Calculated properties

At the r2SCAN+rVV10 level, Mg$_3$Ga$_4$S$_9$ (P$\bar{3}$m1) shows a density of 3.29 g/cm³, an energy above competing phases of 9 meV/atom and a cohesive energy of 3.98 eV/atom. According to r2SCAN+rVV10, Rb4AgSnBi2 (Pma2) has a density of 5.07 g/cm³, an energy above competing phases of 51 meV/atom, a cohesive energy of 2.25 eV/atom and a states at Fermi level of 0.07 per eV per atom.